First-principles data

Os₂Si₃ (space group Pbcn, no. 60) by r2SCAN meta-GGA → cohesive energy including spin-orbit coupling 6.33 eV atom⁻¹